DFT results

Task: estimate the r2SCAN meta-GGA result for Sr2(SeO4)F2 in C2/c.
Answer: rate of change of the band gap with pressure 37.5 meV/GPa, computed volumetric deformation potential of the energy gap -2.59 eV, computed volume deformation potential of the minimum direct band gap -2.74 eV and B 69.0 GPa

Task: estimate the r2SCAN meta-GGA result for Ag3F8 in P21/c, monoclinic.
Answer: rate of change of the band gap with pressure -2.6 meV/GPa, computed volumetric deformation potential of the energy gap 0.07 eV, computed volume deformation potential of the minimum direct band gap 0.09 eV, logarithmic volume derivative of the magnetic moment 0.06 and B 26.5 GPa